Calculated properties

Within DFT (r2SCAN), K7CuF9 [R3m] is found to have a unit cell volume (hexagonal axes) of 907.3 Å³ and a number of formula units Z of 3.

Within DFT (r2SCAN), Ba3TiSn2O9 [P-3m1] is found to have a unit cell volume (Z = 1) of 204.5 Å³.

Hf8N [Pnnm, No. 58] was studied in DFT (r2SCAN), where its unit cell volume (18 atoms) equals 364.7 Å³ and its volume per atom equals 20.26 Å³.

Within DFT (LDA), GaS [R-3m] is found to have a unit cell volume (hexagonal axes, Z = 6) of 248.1 Å³.

B4N2PAs [P3m1, No. 156] was studied in HSE03, where its unit cell volume equals 73.25 Å³ and its number of atoms in the cell equals 8.

Within DFT-PBEsol, Cs2Al2Br3Cl3 [Fmm2] is found to have a unit cell volume of 1209 Å³ and a number of formula units Z of 4.

Within r2SCAN+D3(BJ)-ATM, Hf3SnSe8 [P-3m1, No. 164] is found to have a unit cell volume (12 atoms) of 310.9 Å³.

Within MACE-MPA-0+D3(BJ) (machine-learned potential), CdHgZn2Se4 [P-42m, No. 111] is found to have a unit cell volume (8 atoms) of 206.6 Å³ and a volume per atom of 25.82 Å³.

Within rigid-ion Morse (force field), LiScO2 [P41212, No. 92] is found to have a unit cell volume of 216.1 Å³, a number of atoms in the cell of 16 and a volume per atom of 13.51 Å³.

Within DFT (r2SCAN), Dy2MgTiO6 [P21/c] is found to have a unit cell volume of 224.6 Å³, a number of atoms in the cell of 20 and a volume per atom of 11.23 Å³.

Within SevenNet-l3i5 (machine-learned potential), Sr2HfMnO6 [P4/mmm, No. 123] (remark: not the ground state) is found to have a unit cell volume (Z = 1) of 131.3 Å³.

CsRb2CdF5 [Immm, No. 71] was studied in DFT (r2SCAN), where its unit cell volume equals 377.1 Å³ and its number of formula units Z equals 2.

Within DFT (r2SCAN), Mg5Hf9N14 [C2/m, No. 12] is found to have a unit cell volume of 629.4 Å³ and a number of formula units Z of 2.

Within GFN1-xTB (tight binding), W3SeS [Cmcm, No. 63] is found to have a unit cell volume of 337.1 Å³ and a number of formula units Z of 4.

Within BLYP, MoFeGa [I4mm] (remark: doubtful) is found to have a unit cell volume (6 atoms) of 84.21 Å³.

Within r2SCAN+rVV10, La2Zr2O7 [Fd-3m] is found to have a unit cell volume (88 atoms) of 1255 Å³ and a volume per atom of 14.26 Å³.